Calculations on CrVO₄-III with derived from displacements and Berry phases for the dielectric response (r2SCAN+U) yield a lowest polar phonon frequency of 234 cm-1.